{"formula": "TiNb2N3", "sg": "P-3m1, No. 164", "xc": "GGA-PBE", "conventional cell volume [Å³]": 62.12, "number of formula units Z": 1}
{"formula": "Pt3Cd2Cu", "sg": "P-3m1, No. 164", "xc": "HISS", "conventional cell volume (Z = 1) [Å³]": 95.25}
{"formula": "Cu2CdSiSe2S2", "sg": "Fmm2, No. 42", "xc": "r²SCAN", "conventional cell volume (32 atoms) [Å³]": 661.4, "volume per atom [Å³]": 20.67}
{"formula": "Eu2Mn6Co8Ga3", "sg": "R-3m, No. 166", "xc": "PBE+U", "conventional cell volume (hexagonal axes, Z = 3) [Å³]": 824.2}
{"formula": "Sr3Al2Ge3", "sg": "Cmcm, No. 63", "xc": "r²SCAN", "conventional cell volume (Z = 4) [Å³]": 825.6}
{"formula": "HgCdTe2", "sg": "P6_3mc, No. 186", "xc": "Stillinger-Weber (force field)", "conventional cell volume [Å³]": 270.8, "number of atoms in the cell": 8}
{"formula": "V2IrB", "sg": "Cmcm, No. 63", "xc": "GGA-PBEsol", "conventional cell volume (16 atoms) [Å³]": 180.6, "volume per atom [Å³]": 11.29}
{"formula": "SrMgGe", "sg": "Pnma, No. 62", "xc": "r²SCAN", "conventional cell volume [Å³]": 309.0, "number of formula units Z": 4}
{"formula": "GaNF", "sg": "C2/m, No. 12", "xc": "rVV10", "remark": "doubtful", "conventional cell volume (12 atoms) [Å³]": 226.8}
{"formula": "La2ThV2N6", "sg": "I4/mmm, No. 139", "xc": "r²SCAN", "conventional cell volume (Z = 2) [Å³]": 299.0, "volume per atom [Å³]": 13.59}
{"formula": "BaSrHfTiO6", "sg": "F-43m, No. 216", "xc": "PET-OMAD-S (machine-learned potential)", "conventional cell volume [Å³]": 522.5, "number of formula units Z": 4}
{"formula": "CsCeZnSe2S", "sg": "Cmcm", "xc": "r²SCAN", "conventional cell volume [Å³]": 744.2, "number of atoms in the cell": 24, "volume per atom [Å³]": 31.01}
{"formula": "PdPtF6", "sg": "R-3", "xc": "r²SCAN", "conventional cell volume (hexagonal axes) [Å³]": 314.4, "number of atoms in the cell": 24}
{"formula": "ScRuP", "sg": "Pnma", "xc": "r²SCAN", "conventional cell volume [Å³]": 180.4, "number of atoms in the cell": 12}
{"formula": "CuGa2", "sg": "Fm-3m", "xc": "r²SCAN", "conventional cell volume [Å³]": 190.1, "number of atoms in the cell": 12, "volume per atom [Å³]": 15.84}
{"formula": "La8RuRhIr2", "sg": "P2/m, No. 10", "xc": "r²SCAN", "conventional cell volume [Å³]": 396.6, "number of formula units Z": 1}
{"formula": "ScAgIn2", "sg": "Fm-3m", "xc": "WC", "conventional cell volume [Å³]": 329.3, "number of formula units Z": 4}
{"formula": "Ba3Ga2Sb4", "sg": "C2/m, No. 12", "xc": "r2SCAN+rVV10", "conventional cell volume [Å³]": 618.3, "number of atoms in the cell": 18, "volume per atom [Å³]": 34.35}
{"formula": "5H-BaCrO3", "sg": "P-3m1, No. 164", "xc": "GGA-PBEsol", "remark": "not the ground state", "conventional cell volume (Z = 5) [Å³]": 305.5}
{"formula": "Sc5Se4", "sg": "I4/m", "xc": "r²SCAN", "conventional cell volume (18 atoms) [Å³]": 417.8}
{"formula": "In2Ga6Se5S3", "sg": "P3m1", "xc": "PBE+D3(BJ)", "conventional cell volume [Å³]": 389.6, "number of formula units Z": 1, "volume per atom [Å³]": 24.35}
{"formula": "Ta3VP4", "sg": "Pmm2", "xc": "r²SCAN", "conventional cell volume (Z = 1) [Å³]": 121.2}
{"formula": "Ca4PdZn", "sg": "P4/mmm", "xc": "GGA-PBEsol", "conventional cell volume (6 atoms) [Å³]": 167.8}
{"formula": "Al2C", "sg": "P-3m1", "xc": "r2SCAN+D3(BJ)", "conventional cell volume [Å³]": 36.21, "number of formula units Z": 1, "volume per atom [Å³]": 12.07}
{"formula": "lithium hexafluorostannate", "sg": "P321, No. 150", "xc": "r²SCAN", "conventional cell volume (Z = 3) [Å³]": 304.6, "volume per atom [Å³]": 11.28}
{"formula": "sodium manganese dioxide", "sg": "C2/m, No. 12", "xc": "r2SCAN+U+rVV10", "conventional cell volume (Z = 10) [Å³]": 433.2}
{"formula": "nickel monosilicide", "sg": "Pmmn, No. 59", "xc": "LDA", "conventional cell volume [Å³]": 44.27, "number of atoms in the cell": 4}
{"formula": "calcium disilicide", "sg": "I4/mmm, No. 139", "xc": "r²SCAN", "conventional cell volume (Z = 2) [Å³]": 119.5, "volume per atom [Å³]": 19.91}
{"formula": "Cd2GeSiP4", "sg": "I-4, No. 82", "xc": "r²SCAN", "conventional cell volume [Å³]": 349.4, "number of formula units Z": 2}
{"formula": "sulfoapatite Ba10(PO4)6S", "xc": "r²SCAN", "conventional cell volume [Å³]": 700.3, "number of formula units Z": 1}
{"formula": "Mg2ZnO3", "sg": "C2/m, No. 12", "xc": "r²SCAN", "conventional cell volume [Å³]": 225.6, "number of atoms in the cell": 24}
{"formula": "Zn4Te3Se", "sg": "P-4m2, No. 115", "xc": "r2SCAN+rVV10", "conventional cell volume [Å³]": 213.0, "number of atoms in the cell": 8}